DFT results

r²SCAN predicts that RuPdPt6 [P4/mmm] has a Drude plasma energy ħΩ_p of 4.62 eV, an RMS Fermi velocity of 2.95 ×10⁵ m/s, a product of resistivity and mean free path of 7.55 ×10⁻¹⁶ Ω m², a minimum unscreened plasma frequency of 4.45 eV, a maximum plasma frequency of 4.71 eV and a resistivity scaling figure of merit ρλ for the best axis of 7.28 ×10⁻¹⁶ Ω m².
r²SCAN predicts that Mg5TiPt6 [Immm] has a Drude plasma energy ħΩ_p of 4.75 eV, an RMS Fermi velocity of 6.95 ×10⁵ m/s, a product of resistivity and mean free path of 15.9 ×10⁻¹⁶ Ω m², a minimum unscreened plasma frequency of 2.81 eV, a maximum plasma frequency of 6.73 eV and a resistivity scaling figure of merit ρλ for the best axis of 8.18 ×10⁻¹⁶ Ω m².
r²SCAN gives MgTi4Se8 [R-3m] a Drude plasma energy ħΩ_p of 1.89 eV, an RMS Fermi velocity of 2.52 ×10⁵ m/s, a product of resistivity and mean free path of 37.9 ×10⁻¹⁶ Ω m², a minimum unscreened plasma frequency of 0.80 eV, a maximum plasma frequency of 2.24 eV and a resistivity scaling figure of merit ρλ for the best axis of 27.2 ×10⁻¹⁶ Ω m².
r²SCAN gives La6RhIn3 [Pnnm] a Drude plasma energy ħΩ_p of 1.74 eV, an RMS Fermi velocity of 2.14 ×10⁵ m/s, a product of resistivity and mean free path of 37.8 ×10⁻¹⁶ Ω m², a minimum unscreened plasma frequency of 1.68 eV, a maximum plasma frequency of 1.85 eV and a resistivity scaling figure of merit ρλ for the best axis of 36.0 ×10⁻¹⁶ Ω m².
r²SCAN predicts that CaRu2Si2 [Fddd] has a Drude plasma energy ħΩ_p of 1.58 eV, an RMS Fermi velocity of 2.97 ×10⁵ m/s, a product of resistivity and mean free path of 65.6 ×10⁻¹⁶ Ω m², a minimum unscreened plasma frequency of 1.06 eV, a maximum plasma frequency of 2.14 eV and a resistivity scaling figure of merit ρλ for the best axis of 38.3 ×10⁻¹⁶ Ω m².
r²SCAN+rVV10 predicts that BaPdBi2 [Cmmm] has a Drude plasma energy ħΩ_p of 2.46 eV, an RMS Fermi velocity of 6.70 ×10⁵ m/s, a product of resistivity and mean free path of 59.0 ×10⁻¹⁶ Ω m², a minimum unscreened plasma frequency of 2.41 eV, a maximum plasma frequency of 2.49 eV and a resistivity scaling figure of merit ρλ for the best axis of 56.0 ×10⁻¹⁶ Ω m².
r²SCAN+rVV10 gives La6GeSe3S2 [C2/m] a Drude plasma energy ħΩ_p of 3.30 eV, an RMS Fermi velocity of 5.18 ×10⁵ m/s, a product of resistivity and mean free path of 24.8 ×10⁻¹⁶ Ω m², a minimum unscreened plasma frequency of 2.95 eV, a maximum plasma frequency of 3.63 eV and a resistivity scaling figure of merit ρλ for the best axis of 20.9 ×10⁻¹⁶ Ω m².
r²SCAN predicts that Ca2Au6Ga [P-3m1] has a Drude plasma energy ħΩ_p of 5.44 eV, an RMS Fermi velocity of 7.85 ×10⁵ m/s, a product of resistivity and mean free path of 14.3 ×10⁻¹⁶ Ω m², a minimum unscreened plasma frequency of 4.53 eV, a maximum plasma frequency of 5.84 eV and a resistivity scaling figure of merit ρλ for the best axis of 12.7 ×10⁻¹⁶ Ω m².
r²SCAN predicts that Ba2In2Al [C2/m] has a Drude plasma energy ħΩ_p of 2.34 eV, an RMS Fermi velocity of 4.17 ×10⁵ m/s, a product of resistivity and mean free path of 38.9 ×10⁻¹⁶ Ω m², a minimum unscreened plasma frequency of 1.38 eV, a maximum plasma frequency of 3.26 eV and a resistivity scaling figure of merit ρλ for the best axis of 20.0 ×10⁻¹⁶ Ω m².
r²SCAN gives WNi2Rh [Pmmn] a Drude plasma energy ħΩ_p of 3.43 eV, an RMS Fermi velocity of 2.42 ×10⁵ m/s, a product of resistivity and mean free path of 12.0 ×10⁻¹⁶ Ω m², a minimum unscreened plasma frequency of 2.77 eV, a maximum plasma frequency of 4.11 eV and a resistivity scaling figure of merit ρλ for the best axis of 8.88 ×10⁻¹⁶ Ω m².
r²SCAN predicts that La2Zn3 [Fdd2] has a Drude plasma energy ħΩ_p of 2.40 eV, an RMS Fermi velocity of 2.31 ×10⁵ m/s, a product of resistivity and mean free path of 20.9 ×10⁻¹⁶ Ω m², a minimum unscreened plasma frequency of 2.12 eV, a maximum plasma frequency of 2.66 eV and a resistivity scaling figure of merit ρλ for the best axis of 17.3 ×10⁻¹⁶ Ω m².
r²SCAN gives CaCu2ZnGa [Imm2] a Drude plasma energy ħΩ_p of 5.99 eV, an RMS Fermi velocity of 7.54 ×10⁵ m/s, a product of resistivity and mean free path of 11.1 ×10⁻¹⁶ Ω m², a minimum unscreened plasma frequency of 5.42 eV, a maximum plasma frequency of 6.46 eV and a resistivity scaling figure of merit ρλ for the best axis of 9.26 ×10⁻¹⁶ Ω m².
r²SCAN+rVV10 gives Ca2In4Bi3 [C2/m] a Drude plasma energy ħΩ_p of 4.36 eV, an RMS Fermi velocity of 6.63 ×10⁵ m/s, a product of resistivity and mean free path of 18.4 ×10⁻¹⁶ Ω m², a minimum unscreened plasma frequency of 3.57 eV, a maximum plasma frequency of 5.12 eV and a resistivity scaling figure of merit ρλ for the best axis of 14.3 ×10⁻¹⁶ Ω m².
r²SCAN predicts that Ir4Pt [I4/m] has a Drude plasma energy ħΩ_p of 7.76 eV, an RMS Fermi velocity of 5.82 ×10⁵ m/s, a product of resistivity and mean free path of 5.08 ×10⁻¹⁶ Ω m², a minimum unscreened plasma frequency of 7.70 eV, a maximum plasma frequency of 7.87 eV and a resistivity scaling figure of merit ρλ for the best axis of 4.92 ×10⁻¹⁶ Ω m².
r²SCAN gives MnNi5Te [P4/mmm] a Drude plasma energy ħΩ_p of 3.59 eV, an RMS Fermi velocity of 3.45 ×10⁵ m/s, a product of resistivity and mean free path of 16.7 ×10⁻¹⁶ Ω m², a minimum unscreened plasma frequency of 3.57 eV, a maximum plasma frequency of 3.62 eV and a resistivity scaling figure of merit ρλ for the best axis of 15.8 ×10⁻¹⁶ Ω m².
r²SCAN+rVV10 gives Y3Te2Se2 [C2/m] a Drude plasma energy ħΩ_p of 3.12 eV, an RMS Fermi velocity of 6.33 ×10⁵ m/s, a product of resistivity and mean free path of 32.8 ×10⁻¹⁶ Ω m², a minimum unscreened plasma frequency of 2.64 eV, a maximum plasma frequency of 3.73 eV and a resistivity scaling figure of merit ρλ for the best axis of 23.3 ×10⁻¹⁶ Ω m².